Q: What does r²SCAN+rVV10 give for Tl3Y2PaS6 [C2/m]?
A: The energy above hull is 77 meV/atom, the cohesive energy is 4.99 eV/atom, the states at Fermi level is 0.45 per eV per atom, the unenhanced Sommerfeld coefficient is 12.8 mJ/(mol K²), the density is 6.27 g/cm³ and the formation energy with spin-orbit coupling is -1.535 eV/atom.

Task: estimate the r²SCAN, harmonic, at constant volume result for Al2Fe3Si3 [P-1, no. 2].
Answer: harmonic heat capacity at 298 K by r2SCAN 164.0 J/(mol K)

Task: estimate the DFT-r2SCAN result for In2MgY3 [P4/mmm, no. 123].
Answer: energy above hull 51 meV/atom, cohesive energy 3.61 eV/atom, states at Fermi level 0.55 per eV per atom, unenhanced Sommerfeld coefficient 7.86 mJ/(mol K²) and density 5.40 g/cm³

Task: estimate the DFT-r2SCAN result for ScAsO4 [P21/c, no. 14].
Answer: lowest optical phonon at the zone centre (negative if imaginary) 117.2 cm⁻¹, mean linear thermal expansion coefficient at 300 K 3.985 10⁻⁶/K, mean Grüneisen parameter at 300 K 0.857, heat capacity at constant pressure at 300 K 106.20 J/(mol K) and entropy at 298.15 K 90.96 J/(mol K)

Q: What does DFT-r2SCAN give for InPd2Ti2 [P42/mnm, no. 136]?
A: The energy above hull is 0.0 meV/atom, the cohesive energy is 4.54 eV/atom, the states at Fermi level is 0.67 per eV per atom, the unenhanced Sommerfeld coefficient is 7.95 mJ/(mol K²) and the density is 8.30 g/cm³.

Q: What does DFT-r2SCAN give for a-W65Si29Al6 (remark: a learned potential made the glass; some cells are partly ordered)?
A: The states at Fermi level is 0.51 per eV per atom and the bare Sommerfeld coefficient is 1.4 ×10⁻⁴ k_B/K per atom.

Q: What does DFT-r2SCAN give for ZnRh4Hf2Sc [R-3m, no. 166]?
A: The energy above hull is 20 meV/atom, the cohesive energy is 5.93 eV/atom, the states at Fermi level is 0.59 per eV per atom, the unenhanced Sommerfeld coefficient is 11.12 mJ/(mol K²), the density is 11.39 g/cm³ and the formation energy with spin-orbit coupling is -0.939 eV/atom.

Q: What does DFT-r2SCAN give for PtSc6Ge2Se3 [C2/m, no. 12]?
A: The energy above hull is 88 meV/atom, the cohesive energy is 5.18 eV/atom, the states at Fermi level is 0.44 per eV per atom, the unenhanced Sommerfeld coefficient is 12.5 mJ/(mol K²), the density is 5.64 g/cm³ and the formation energy with spin-orbit coupling is -1.412 eV/atom.

Q: What does DFT-r2SCAN give for RhLa4O7 [C2/m, no. 12]?
A: The energy above hull is 31 meV/atom, the cohesive energy is 6.61 eV/atom, the states at Fermi level is 0.09 per eV per atom, the unenhanced Sommerfeld coefficient is 2.6 mJ/(mol K²) and the density is 6.89 g/cm³.

Task: estimate the DFT-r2SCAN result for CuPd2Y2 [C2/m, no. 12].
Answer: energy above hull 44 meV/atom, cohesive energy 4.77 eV/atom, states at Fermi level 0.51 per eV per atom, unenhanced Sommerfeld coefficient 6.05 mJ/(mol K²) and density 7.49 g/cm³

Task: estimate the DFT-r2SCAN result for Am6VO12 [R-3].
Answer: energy above hull 22 meV/atom, cohesive energy 5.89 eV/atom, states at Fermi level 0.49 per eV per atom, unenhanced Sommerfeld coefficient 21.8 mJ/(mol K²), density 10.56 g/cm³ and formation energy with spin-orbit coupling -3.197 eV/atom

Q: What does r²SCAN+U give for Bi2FeF11 [Ibam]?
A: The energy above hull is 138 meV/atom, the states at Fermi level is 0.13 per eV per atom, the unenhanced Sommerfeld coefficient is 4.3 mJ/(mol K²), the density is 5.40 g/cm³ and the formation energy with spin-orbit coupling is -2.123 eV/atom.

Task: estimate the DFT-r2SCAN result for Al2Mo2V5 [P-1, no. 2].
Answer: energy above hull 113 meV/atom, cohesive energy 4.79 eV/atom, states at Fermi level 0.82 per eV per atom, unenhanced Sommerfeld coefficient 17.46 mJ/(mol K²) and density 6.52 g/cm³

Q: What does r²SCAN+rVV10 give for Rb3As2 [C2/c, no. 15]?
A: The energy above hull is 19 meV/atom, the cohesive energy is 2.23 eV/atom, the states at Fermi level is 0.68 per eV per atom, the unenhanced Sommerfeld coefficient is 8.00 mJ/(mol K²) and the density is 3.77 g/cm³.

Q: What does DFT-r2SCAN give for W2YLiO8 [P2/c, no. 13]?
A: The isochoric heat capacity (50 K) is 37 J/(mol K), the isochoric heat capacity (100 K) is 94 J/(mol K), the isochoric heat capacity (200 K) is 176 J/(mol K), the isochoric heat capacity (298 K) is 221 J/(mol K), the isochoric heat capacity (600 K) is 272 J/(mol K) and the isochoric heat capacity (1000 K) is 289 J/(mol K).

Q: What does DFT-r2SCAN give for Pt3NiV2 [Pmm2, no. 25]?
A: The energy above hull is 24 meV/atom, the cohesive energy is 5.71 eV/atom, the states at Fermi level is 0.63 per eV per atom, the unenhanced Sommerfeld coefficient is 8.94 mJ/(mol K²), the density is 15.08 g/cm³ and the formation energy with spin-orbit coupling is -0.525 eV/atom.